DFT-HSE06 run on Sr2ZnZrSe5 (space group Cmc21) finished: calculated minimum direct energy gap = 1.24 eV, calculated E_g (with SOC) = 1.11 eV
DFT-HSE06 run on Ca3Ga2O6 (space group P21) finished: calculated minimum direct energy gap = 4.76 eV, D_calc = 3.50 g/cm^3, decomposition energy ΔE_d (compound minus competing phases) = 90 meV per atom
DFT-HSE06 run on RbGd2AgS4 (space group Cmcm) finished: calculated minimum direct energy gap = 2.36 eV
DFT-HSE06 run on BaHfS3 (space group Pnma) finished: calculated minimum direct energy gap = 2.04 eV, calculated E_g (with SOC) = 1.93 eV
DFT-HSE06 run on HfZr2Au4Sn4 (space group I-42m) finished: calculated minimum direct energy gap = 1.12 eV, calculated E_g (with SOC) = 0.53 eV, calculated E_g^dir (with SOC) = 1.04 eV
DFT-HSE06 run on RbAgBeBr4 (space group P21/m) finished: calculated minimum direct energy gap = 4.41 eV, calculated E_g (with SOC) = 4.34 eV
DFT-HSE06 run on Ag6BiCl12 (space group R-3) finished: calculated minimum direct energy gap = 0.27 eV
DFT-HSE06 run on MnSnBr4 (space group C2/m) finished: calculated minimum direct energy gap = 3.04 eV, calculated E_g (with SOC) = 2.98 eV
DFT-HSE06 run on PmCrWO6 (space group P-31c) (remark: 4f levels left out) finished: calculated minimum direct energy gap = 3.76 eV, calculated E_g (with SOC) = 3.53 eV
r2SCAN+U run on CaMnF6 (space group Fm-3m) finished: calculated minimum direct energy gap = 3.86 eV
DFT-HSE06 run on SrCa2O3 (space group P-3m1) finished: calculated minimum direct energy gap = 5.32 eV, D_calc = 4.02 g/cm^3, decomposition energy ΔE_d (compound minus competing phases) = 24 meV per atom
DFT-HSE06 run on RbTlPaCl6 (space group P-31c) finished: calculated minimum direct energy gap = 3.34 eV
GW (G0W0 from HSE06) run on SrV4O8 (space group C2/m) finished: calculated minimum direct energy gap = 2.30 eV, calculated E_g (with SOC) = 2.27 eV, abs(E_VBM↑ − E_VBM↓) = 2.82 eV, abs(E_CBM↑ − E_CBM↓) = 0.37 eV, quasiparticle renormalization factor Z at the VBM = 0.73, quasiparticle renormalization factor Z at the CBM = 0.73
DFT-HSE06 run on Ba2HgAsP (space group Cmc21) finished: calculated minimum direct energy gap = 0.72 eV, calculated E_g (with SOC) = 0.70 eV, calculated E_g^dir (with SOC) = 0.70 eV
r2SCAN+U run on Ti2VO4 (space group Fdd2) finished: calculated minimum direct energy gap = 0.74 eV
DFT-HSE06 run on Rb2TcBr4Cl2 (space group I4/mmm) finished: calculated minimum direct energy gap = 2.69 eV
DFT-HSE06 run on YU2O6 (space group Imm2) finished: calculated minimum direct energy gap = 1.87 eV
DFT-HSE06 run on Sm3ReO8 (space group P21/c) (remark: 4f levels left out) finished: calculated minimum direct energy gap = 3.09 eV, calculated E_g (with SOC) = 2.97 eV, calculated E_g^dir (with SOC) = 2.97 eV
DFT-HSE06 run on Au2ReCl8 (space group P-1) finished: calculated minimum direct energy gap = 0.97 eV
DFT-PBEsol run on Na2(CO2)(C2O4) (space group C2/c) finished: calculated minimum direct energy gap = 3.68 eV
DFT-HSE06 run on C12H12Br2CuN2O3 (space group P-1) finished: calculated minimum direct energy gap = 3.84 eV
r2SCAN+rVV10 run on GdAuS2 (space group R-3m) finished: calculated minimum direct energy gap = 2.27 eV, calculated E_g (with SOC) = 1.87 eV
RPBE run on wolframite InTaO4 finished: calculated minimum direct energy gap = 3.64 eV
r2SCAN+rVV10 run on SiSeF8 (space group P-1) finished: calculated minimum direct energy gap = 6.19 eV